Simulation summary

| Crystal | Space group | System | Method | Remark | Result |
|---|---|---|---|---|---|
| Cs2LiCmAt6 | Fm-3m, no. 225 | - | r2SCAN+rVV10 | - | energy above the hull (EAH) 13 meV/atom; crystallographic density Dx 6.39 g/cm^3; M_tot 0.00 μB per formula unit; E_form (SOC) -1.256 eV per atom |
| SbO(AsO4) | P212121, no. 19 | V_O, crystallographic site 4a located at 0.19, 0.02, 0.81 | r2SCAN with HSE06 band edges | - | zero-phonon line for hole capture in charge state -1 3.58 eV; relaxation energy E_rel (hole capture, initial charge -1) 0.80 eV; mean energy of the phonons coupled to hole capture by a centre of charge -1 71 meV; classical barrier height Eb for nonradiative h⁺ capture at q = -1 2.42 eV; Eem (radiative h⁺ capture, initial charge -1) 2.78 eV; emission linewidth at room temperature for hole capture by the -1 charge state 0.60 eV |
| Sr3As4 | Fdd2, no. 43 | - | r2SCAN | - | net magnetic moment μ 0.00 Bohr magnetons per atom |
| Si0.88Al0.12O1.435N0.337 glass | - | - | HSE06 | a learned potential made the glass | calculated electronic band gap taking tail states into account 5.017 eV |
| CmHCl2 | R3m | at 300 K | r2SCAN+rVV10 | - | median phonon MFP for thermal transport 48 nm; median vg (heat carriers) 2.4 km s⁻¹; median relaxation time of heat-carrying phonons 15 ps |
| Al2GeTe | I-42d, no. 122 | shear strain of +0.75% between the [100] and [001] directions | B3LYP+SOC | - | calculated smallest valence-to-conduction band gap at the same k-point 2.097 eV |
| PbSe | P63mc, no. 186 | electron carriers | HSE06 + SOC | - | Seebeck coefficient S at T = 900 K and doping concentration 1e+18 cm⁻³ -44 μV/K; Seebeck coefficient S at T = 900 K and doping concentration 1e+19 cm⁻³ -101 μV/K; Seebeck coefficient S at T = 900 K and doping concentration 1e+20 cm⁻³ -191 μV/K; Seebeck coefficient S at T = 900 K and doping concentration 1e+21 cm⁻³ -77 μV/K |
| (10-10)-oriented LaNiAl4Ge2 surface | R-3m, no. 166 | 5.9 Å thick | r2SCAN+rVV10 | - | calculated band gap Eg 0.00 eV |
| BaZrGe3O9 | P-6c2, no. 188 | - | r2SCAN | - | frequency of the strongest Raman-active phonon 506 1/cm; percentage of the total Raman spectral area in the strongest line 23; scattering efficiency of the strongest Raman-active phonon 82 ×10⁻⁹ per cm per sr; differential Raman cross section per unit volume summed over all lines 350 ×10⁻⁹ per cm per sr; isotropic average of the electronic dielectric tensor 3.11 |
| Ba2CeAcSe4 | P2/m, no. 10 | - | r2SCAN+rVV10 | - | electron occupation of the 5f subshell per actinium atom 0.4; barycentre of the filled part of the Ac 5f band referenced to the Fermi energy -3.75 eV; electron occupation of the 4p subshell per selenium atom 4.9; barycentre of the filled part of the Se 4p band referenced to the Fermi energy -4.10 eV |
| Cu5Ag4 | I4/mmm, no. 139 | - | r2SCAN | - | formation enthalpy 0.10 eV per atom |
| Cu(O2)(SeO3) | P212121, no. 19 | - | HSE06 | - | maximum absolute local magnetic moment on Cu (atomic-sphere integration) 0.63 μ_B; maximum absolute local magnetic moment on O (atomic-sphere integration) 0.59 μ_B |
| C24H15F6O8SbS8 | P-1 | - | SevenNet-l3i5+D3(BJ) (machine-learned potential) | - | minimum optical phonon frequency ω_min at the Γ point (imaginary modes negative) -707.1 1/cm |
| LiNi(SO4)2 | P1, no. 1 | - | r2SCAN+U | - | electron occupation of the 3d subshell per nickel atom 8.1; occupied Ni 3d band center relative to the valence band maximum -2.95 eV; electron occupation of the 3p subshell per sulfur atom 1.2; occupied S 3p band center relative to the valence band maximum -6.31 eV; electron occupation of the 2p subshell per oxygen atom 4.9; occupied O 2p band center relative to the valence band maximum -3.18 eV |
| C8O4Te2 | Pnnm, no. 58 | - | HSE06+D3 | - | volume per atom 17.0 A^3/atom |
| Bi2Ti2O7 | P212121 | - | HSE06, on the structure from r2SCAN+rVV10 | - | high-frequency dielectric constant (HSE06) 5.97 |